First-principles data

Crystal  Space group  Case  Theory  Remark  Result
CdMg3S4  Pmm2  -  DFT-r2SCAN  -  enthalpy of formation -1.44 eV/atom
tetragonal strontium zirconium trioxide  I4/mcm  -  DFT-r2SCAN  has imaginary modes  ε∞ 4.25; index of refraction 2.06; double refraction 0.027; below-bandgap Fresnel reflectance 0.120; electronic part of the polarisability (αel) 8.64 Å³ per formula unit; largest ωLO among the polar modes 742 cm⁻¹
Sr6Sn2NF  Fm-3m  -  r2SCAN+rVV10  -  theoretical energy band gap 0.17 eV
Ga6N3P2As  Pm  neutral Li interstitial, 24-atom cell  N12  -  DOS near EF (about ±0.4 eV) 0.124 states/eV per atom
NaTl3VCl6  R-3m  -  r2SCAN+U+rVV10  -  ⟨q_Bader⟩(Na) 0.87 e; ⟨q_Bader⟩(Tl) 0.75 e; ⟨q_Bader⟩(V) 1.43 e; ⟨q_Bader⟩(Cl) -0.76 e
Ti2Mo2In  I4/mmm  -  DFT-r2SCAN  -  signed distance to the hull of all other phases (positive above) 57 meV atom⁻¹; density of states at the Fermi level 0.70 per eV per atom
Ba2AgGa  R3m  -  r2SCAN+rVV10  -  Im ε_inter at ħω = 3 eV 3.4; Im ε_inter at ħω = 5 eV 3.3
LiVO2(TeO3)  P212121  at 300 K  DFT-r2SCAN  -  cutoff frequency for 50% of the phonon heat transport in 100 nm grains 46 cm⁻¹; cutoff frequency for 90% of the phonon heat transport in 100 nm grains 283 cm⁻¹